Computed values

* CuSe2 (Pnnm): r2SCAN meta-GGA defect-free London length λL calculated with r2SCAN, including the spin-orbit correction if any 50 nm, intrinsic coherence length ξ0 (r²SCAN, SOC-corrected where applicable) 1127 nm, λep⟨(ħω)²⟩ in r²SCAN, including any correction for spin–orbit coupling 90 meV², r2SCAN logarithmically averaged phonon energy ħω_log, with the spin-orbit coupling correction if any 11.6 meV, pair-breaking current density in the absence of defects 3.5 MA/cm²
* Dy3CuO (dysprosium copper oxide) (Cmcm, #63): r2SCAN meta-GGA defect-free London length λL calculated with r2SCAN, including the spin-orbit correction if any 85 nm, intrinsic coherence length ξ0 (r²SCAN, SOC-corrected where applicable) 905 nm, λep⟨(ħω)²⟩ in r²SCAN, including any correction for spin–orbit coupling 111 meV², r2SCAN logarithmically averaged phonon energy ħω_log, with the spin-orbit coupling correction if any 12.1 meV